DFT results

Q: What does r2SCAN give for Zr4Ti2Sn3C3 (space group C2/c)?
A: The worst-axis resistivity scaling figure of merit ρ0 × λ is 29.8 ×10⁻¹⁶ Ω m².

Q: What does r2SCAN give for ordered Hf0.5Zr2.5Si2 (space group P4/m)?
A: The total magnetic moment per atom is 0.00 μB/atom.

Q: What does r2SCAN give for Ba3O2(O2) (space group I4/mmm)?
A: The crystallographic density Dx is 5.73 g/cm3, the formation energy with respect to competing phases is 33 meV per atom and the crystal binding energy relative to isolated atoms is 4.94 eV/atom.

Q: What does r2SCAN give for Co3Pt3Cu (space group Cm) (remark: doubtful: it includes the strain energy of another functional's geometry)?
A: The E_form is -0.06 eV/atom.

Task: estimate the r²SCAN+U result for Ca2W3O8 (space group Cm) (at 600 K).
Answer: lattice contribution to the thermal conductivity 5.0 W/(m·K), lattice thermal conductivity without isotope scattering 5.0 W/(m·K), phonon thermal conductivity κph in grains of size 100 nm 3.5 W/(m·K), lattice thermal diffusivity αL 1.6 mm²/s, isochoric heat capacity per unit volume 3.03 MJ/(m³ K) and anharmonic linewidth/frequency (heat-capacity-weighted, %) 2.5

Q: What does rev-vdW-DF2 give for ordered SnZnTe0.75Se1.25 (space group Cmm2) (ordering with Cmm2 symmetry, 25% of pairs unlike)?
A: The E_form is -0.35 eV/atom.

Q: What does r2SCAN give for MnCoRh6 (space group P4/mmm)?
A: The plasma frequency is 4.69 eV, the square root of the mean-square Fermi velocity is 3.24 ×10⁵ m/s, the electrical resistivity times electron MFP is 8.03 ×10⁻¹⁶ Ω m², the minimum plasma frequency is 4.34 eV, the maximum plasma frequency is 4.86 eV and the best-axis ρλ is 7.68 ×10⁻¹⁶ Ω m².

Q: What does r²SCAN with HSE06 band edges give for a Co_{Ta} center in fergusonite holmium tantalate (space group C2/c)?
A: The number of unpaired electrons in the +3 charge state is 5, the number of unpaired electrons in the +1 charge state is 3, the number of unpaired electrons in the -1 charge state is 5, the number of unpaired electrons in the -2 charge state is 4 and the number of unpaired electrons in the -3 charge state is 3.

Task: estimate the HSE06 result for CaLu2Te4 (space group P2/m).
Answer: computed Eg^dir 1.22 eV

Task: estimate the PET-OMat-S (machine-learned potential) result for Ti2Zn (space group P-62m).
Answer: volume 16.3 Å³ per atom

Q: What does r²SCAN+rVV10 give for Nd3S2Cl5 (space group P21/c) (remark: 4f levels left out)?
A: The computed band gap is 3.54 eV.

Task: estimate the rev-vdW-DF2 result for Bi4Te2S (space group R-3m).
Answer: total magnetic moment per atom 0.00 μB/atom

Task: estimate the r²SCAN+rVV10 result for CaAu2F12 (space group C2) (remark: without LO-TO splitting).
Answer: maximum zone-center phonon frequency (no LO-TO splitting) 676 cm-1

Task: estimate the WC result for Sc2SbSe (space group R-3m).
Answer: volume 22.0 Å³ per atom

Q: What does HSE06 give for Ca2InMoO6 (space group C2/m)?
A: The maximum absolute site-projected moment within Mo spheres is 0.51 Bohr magnetons.

Task: estimate the r²SCAN+rVV10 with HSE06 band edges result for the InSe/WTeSe vdW heterojunction (remark: this method failed a lab check: barrier for holes).
Answer: barrier height for holes going from WTeSe to InSe 1.021 eV